compound & space group & system & functional & remark & result \\
\hline
trigonal Ga$_{2}$Mn$_{2}$Si & P-3m1 & - & r²SCAN & metallic, and in good metals electrons carry most of the heat & Wiedemann–Franz estimate of the electron thermal conductivity in PBEsol at room temperature 20 W/(m K); bulk-to-shear modulus ratio 2.13; longitudinal wave velocity 5.36 km s⁻¹; v$_{t}$ 2.88 km s⁻¹; v$_{m}$ 3.22 km s⁻¹; T$_{Debye}$ 394 K; κ$_{L}$,min 1.0 W/(m K) \\
ZrB & R-3m & - & r²SCAN & metallic, and in good metals electrons carry most of the heat & electronic contribution to the thermal conductivity at room temperature (Wiedemann–Franz law) 42 W/(m K); bulk-to-shear modulus ratio 1.70; longitudinal wave velocity 6.78 km s⁻¹; v$_{t}$ 3.89 km s⁻¹; v$_{m}$ 4.32 km s⁻¹; T$_{Debye}$ 535 K; κ$_{L}$,min 1.4 W/(m K) \\
hexagonal AlNiGd & P-62m & - & r²SCAN & metallic, and in good metals electrons carry most of the heat & Wiedemann–Franz estimate of the electron thermal conductivity in PBEsol at room temperature 15 W/(m K); bulk-to-shear modulus ratio 2.44; longitudinal wave velocity 4.45 km s⁻¹; v$_{t}$ 2.29 km s⁻¹; v$_{m}$ 2.56 km s⁻¹; T$_{Debye}$ 289 K; κ$_{L}$,min 0.72 W/(m K) \\
cubic Rh$_{4}$MgLa & F-43m & - & r²SCAN & metallic, and in good metals electrons carry most of the heat & electronic contribution to the thermal conductivity at room temperature (Wiedemann–Franz law) 14 W/(m K); bulk-to-shear modulus ratio 3.75; longitudinal wave velocity 4.75 km s⁻¹; v$_{t}$ 2.11 km s⁻¹; v$_{m}$ 2.38 km s⁻¹; T$_{Debye}$ 273 K; κ$_{L}$,min 0.74 W/(m K) \\
YTaGe & P4/nmm & - & r²SCAN & metallic, and in good metals electrons carry most of the heat & electronic contribution to the thermal conductivity at room temperature (Wiedemann–Franz law) 11 W/(m K); bulk-to-shear modulus ratio 1.80; longitudinal wave velocity 4.66 km s⁻¹; v$_{t}$ 2.63 km s⁻¹; v$_{m}$ 2.93 km s⁻¹; T$_{Debye}$ 315 K; κ$_{L}$,min 0.72 W/(m K) \\
MoPt2-type Ni$_{2}$V & - & at 300 K & r²SCAN & metallic, and in good metals electrons carry most of the heat; the lattice part leaves out scattering by electrons, so may be too high & electronic contribution to the thermal conductivity at room temperature (Wiedemann–Franz law) 51 W/(m K); κ$_{L}$ 31 W/(m K); k$_{L}$ (no isotope scattering) 34 W/(m K); polycrystalline lattice thermal conductivity (100 nm grain size) 24 W/(m K); lattice component of thermal diffusivity 9.0 mm²/s; constant-volume volumetric heat capacity ρc_v 3.41 MJ/(m³ K); heat-capacity-weighted anharmonic linewidth-to-frequency ratio in percent 0.49 \\